First-principles data

## TlNi2S3 (R-3m)
r2SCAN, of the electrons alone, at long wavelengths results
refractive index: 3.960
birefringence: 0.863